Simulation summary

At the r2SCAN+rVV10 level, tetragonal cadmium indium tin phosphide (CdIn₂SnP₄) (space group I4̄) shows a conventional cell volume of 405.4 Å³, a number of atoms in the cell of 16 and a volume per atom of 25.34 Å³.
At the r2SCAN meta-GGA level, orthorhombic niobium manganese silicide (Nb₁₁MnSi₂₄) (space group C222) shows a volume of the conventional unit cell (Z = 2) of 1036 Å³ and a volume per atom of 14.39 Å³.